Calculated properties

Q: What does DFT-r2SCAN give for Mg₂Ge₃O₈ (space group R-3m, #166)?
A: The cell volume (hexagonal axes) is 417.7 Å³, the number of formula units Z is 3 and the volume per atom is 10.71 Å³.

Q: What does r2SCAN+rVV10 give for BaZn₂Si (space group R3m, #160)?
A: The cell volume (hexagonal axes, Z = 3) is 281.4 Å³.

Q: What does BLYP+SOC give for Mg₄PdAl (space group I422, #97)?
A: The cell volume V (Z = 2) is 245.4 Å³.

Task: estimate the PBE+U result for CdMnGeO₅ (space group C2/c, #15).
Answer: unit-cell volume (32 atoms) 383.0 Å³